First-principles data

Crystal	Symmetry	Case	Method	Remark	Result
rhombohedral As4 Ga4 Hg1 S1	R3m, No. 160	-	r²SCAN	-	isochoric molar heat capacity at 50 K 76 J/(mol K); isochoric molar heat capacity at 100 K 150 J/(mol K); isochoric molar heat capacity at 200 K 214 J/(mol K); isochoric molar heat capacity at 298 K 232 J/(mol K); isochoric molar heat capacity at 600 K 245 J/(mol K); isochoric molar heat capacity at 1000 K 248 J/(mol K)
L21 CuAuZn₂	-	temperature: 300	self-consistent phonons (a learned potential corrected by r2SCAN, on DFT's structure as the potential relaxed it when warm)	-	lattice vibrational entropy at T = 300 K (SCPH, ML force field corrected to r2SCAN) 168.8 J/(mol K); onset temperature of phonon stability (SCPH, ML potential corrected to r²SCAN) 410 K; SCPH anharmonicity σ at T = 300 K excluding zero-point fluctuations (interatomic potential corrected to the r2SCAN level) 0.40
orthorhombic Al3 Co3 Mo1 Nb1	Pmm2, No. 25	-	PBEsol+DMFT	-	γ 50.912 mJ/(mol K²)
PdGa	P213	-	PET-OMAD-S (machine-learned potential)	-	lowest q = 0 optical phonon frequency ν_opt (minus sign if imaginary) 93.82 cm-1; αV/3 (300 K) 14.31 10⁻⁶/K; Grüneisen parameter at 300 K 2.236; heat capacity Cp at 300 K 49.18 J/(mol K); standard entropy at 298.15 K 73.06 J/(mol K)
monoclinic B4 O8 Th1	C2/c, No. 15	-	r²SCAN	-	isochoric molar heat capacity at 50 K 17 J/(mol K); isochoric molar heat capacity at 100 K 47 J/(mol K); isochoric molar heat capacity at 200 K 113 J/(mol K); isochoric molar heat capacity at 298 K 169 J/(mol K); isochoric molar heat capacity at 600 K 261 J/(mol K); isochoric molar heat capacity at 1000 K 298 J/(mol K)
tetragonal Al1 Ir2 La1 Nb1	I-4m2, No. 119	-	r²SCAN	-	distance to the convex hull 9 meV per atom; cohesive energy 6.45 eV/atom; Fermi-level density of states 1.23 per eV per atom; γ_bare 14.45 mJ/(mol K²); theoretical density 10.7 g/cm³; SOC-corrected formation energy -0.816 eV/atom
rhombohedral Cl12 Pu7 Si1	R-3, No. 148	-	r2SCAN+U	-	distance to the convex hull 0.0 meV per atom; Fermi-level density of states 0.61 per eV per atom; γ_bare 28.8 mJ/(mol K²); theoretical density 5.52 g/cm³
monoclinic Ba2 F6 O1 Ru1	Cc, No. 9	-	r²SCAN	-	isochoric molar heat capacity at 50 K 56 J/(mol K); isochoric molar heat capacity at 100 K 122 J/(mol K); isochoric molar heat capacity at 200 K 188 J/(mol K); isochoric molar heat capacity at 298 K 215 J/(mol K); isochoric molar heat capacity at 600 K 239 J/(mol K); isochoric molar heat capacity at 1000 K 246 J/(mol K)
tetragonal As1 P2 Sr4	I-42d, No. 122	-	r2SCAN+rVV10	-	distance to the convex hull 59 meV per atom; cohesive energy 3.82 eV/atom; Fermi-level density of states 0.91 per eV per atom; γ_bare 14.91 mJ/(mol K²); theoretical density 4.05 g/cm³
rhombohedral N3 Ta1 W2	R32, No. 155	-	PBEsol	-	lowest q = 0 optical phonon frequency ν_opt (minus sign if imaginary) 143.8 cm-1; αV/3 (300 K) 6.171 10⁻⁶/K; linear thermal expansion coefficient perpendicular to the c axis at 300 K 6.134 10⁻⁶/K; linear thermal expansion coefficient parallel to the c axis at 300 K 6.244 10⁻⁶/K; Grüneisen parameter at 300 K 2.213; heat capacity Cp at 300 K 122.58 J/(mol K)
tetragonal In4 Mg1 Pd1	I4/mcm, No. 140	-	r²SCAN	-	distance to the convex hull 0.0 meV per atom; cohesive energy 2.87 eV/atom; Fermi-level density of states 0.40 per eV per atom; γ_bare 5.70 mJ/(mol K²); theoretical density 7.34 g/cm³
Ba2CuRhO6	C2/m	-	r²SCAN	-	distance to the convex hull 32 meV per atom; cohesive energy 4.76 eV/atom; Fermi-level density of states 0.33 per eV per atom; γ_bare 7.8 mJ/(mol K²); theoretical density 6.66 g/cm³
monoclinic O4 Pd1 S1	C2/c, No. 15	-	r²SCAN	-	phonon contribution to the entropy (T = 50 K) 11.4 J/(mol K); phonon contribution to the entropy (T = 100 K) 31.8 J/(mol K); phonon contribution to the entropy (T = 200 K) 71.4 J/(mol K); phonon contribution to the entropy (T = 298 K) 105.6 J/(mol K); phonon contribution to the entropy (T = 600 K) 185.4 J/(mol K); phonon contribution to the entropy (T = 1000 K) 254.4 J/(mol K)
monoclinic C2 N2 Nb1 V1 Zr2	P2/m, No. 10	(2,2) superlattice	PBEsol+DMFT	-	γ 6.184 mJ/(mol K²)
monoclinic Ge1 Rh2 Y2	C2/c, No. 15	-	r²SCAN	-	distance to the convex hull 42 meV per atom; cohesive energy 5.54 eV/atom; Fermi-level density of states 0.65 per eV per atom; γ_bare 7.60 mJ/(mol K²); theoretical density 7.65 g/cm³
tetragonal Ge1 Pt9 Y2	P4/mmm, No. 123	-	r²SCAN	-	distance to the convex hull 77 meV per atom; cohesive energy 6.05 eV/atom; Fermi-level density of states 0.52 per eV per atom; γ_bare 14.8 mJ/(mol K²); theoretical density 16.79 g/cm³; SOC-corrected formation energy -0.732 eV/atom
PtAuZn4	C2/m	-	r²SCAN	-	distance to the convex hull 55 meV per atom; cohesive energy 2.81 eV/atom; Fermi-level density of states 0.29 per eV per atom; γ_bare 4.08 mJ/(mol K²); theoretical density 12.38 g/cm³; SOC-corrected formation energy -0.311 eV/atom
orthorhombic Cu2 La6 Zn1	Immm, No. 71	-	r²SCAN	-	distance to the convex hull 40 meV per atom; cohesive energy 3.77 eV/atom; Fermi-level density of states 1.14 per eV per atom; γ_bare 24.12 mJ/(mol K²); theoretical density 6.36 g/cm³
tetragonal Mg5 Rh1 Zn1	P4/mmm, No. 123	-	PBEsol+DMFT	-	γ 7.119 mJ/(mol K²)
L12 TiIr₃	-	-	PBEsol+DMFT	-	γ 6.224 mJ/(mol K²)
monoclinic Al2 Au4 Sr3	C2/m, No. 12	-	r²SCAN	-	distance to the convex hull 23 meV per atom; cohesive energy 3.65 eV/atom; Fermi-level density of states 0.57 per eV per atom; γ_bare 12.15 mJ/(mol K²); theoretical density 8.17 g/cm³; SOC-corrected formation energy -0.747 eV/atom
ScZrRu	C2/m	-	r²SCAN	-	distance to the convex hull 92 meV per atom; cohesive energy 5.75 eV/atom; Fermi-level density of states 1.04 per eV per atom; γ_bare 7.35 mJ/(mol K²); theoretical density 6.52 g/cm³
tetragonal Cr1 Pt5	P4/mmm, No. 123	-	PBEsol+DMFT	-	γ 26.130 mJ/(mol K²)
Al–Hf–Y–O glass (25.2 at.% Al, 9.2 at.% Hf, 3.8 at.% Y and 61.8 at.% O)	-	-	r2SCAN+rVV10	a learned potential made the glass	vibrational entropy at 300 K 1.92 k_B per atom; zero-point energy 81.8 meV per atom